DFT results

According to r²SCAN+U with the gap of HSE06, with independent particles, Ruddlesden-Popper Sr3Cr2O7 [I4/mmm] has a film extinction coefficient at 365 nm of 0.47 and a n_film(365 nm) of 2.58.

At the r²SCAN, with independent particles level, Rh7Nd3Sb4 [C2/m] shows a film extinction coefficient at 365 nm of 2.33 and a n_film(365 nm) of 2.36.

According to r²SCAN with the gap of HSE06, with independent particles, RuHfTe [F-43m] has a film extinction coefficient at 365 nm of 2.28 and a n_film(365 nm) of 4.62.

At the r²SCAN, with independent particles level, CuZr2Sb3 [P-4m2] shows a film extinction coefficient at 365 nm of 2.69 and a n_film(365 nm) of 3.34.